Computed values

Within DFT-HSE06, Cu1 K1 Nd1 O6 W1 (space group P21/m) (remark: 4f levels left out) is found to have a calculated band gap Eg of 3.84 eV. Am1 Ba2 Cu2 O7 Tl1 (space group Pmm2) was studied in DFT-r2SCAN, where its calculated band gap Eg equals 0.00 eV. Within DFT-HSE06, Co2 F3 O1 (space group Cmcm) is found to have a calculated band gap Eg of 2.35 eV. Within DFT-HSE06, F7 Li3 Mg2 (space group Cmc21) is found to have a calculated band gap Eg of 9.94 eV. Al1 As1 Te1 Zn1 (space group P-421m) was studied in DFT-HSE06, where its calculated band gap Eg equals 2.39 eV. Cu6 O7 Si2 (space group C2/m) was studied in sX-LDA, where its calculated band gap Eg equals 1.88 eV. Ba1 Cu9 Ge4 (space group I4/mcm) was studied in DFT-r2SCAN, where its calculated band gap Eg equals 0.00 eV. Within MN12-SX, C5As4 (space group R3c) (at 2 GPa) is found to have a calculated band gap Eg of 0.00 eV. Cs3 F4 Fr3 H2 (space group C2/m) was studied in DFT-HSE06, where its calculated band gap Eg equals 3.87 eV. Ge1 Ir2 O5 (space group P-1) was studied in DFT-r2SCAN, where its calculated band gap Eg equals 0.00 eV. Ba24HgHf5O34(O2) (space group P1) was studied in r2SCAN0, where its calculated band gap Eg equals 5.09 eV. Ge2S3Se (space group Cm) was studied in B3PW91, where its calculated band gap Eg equals 2.68 eV.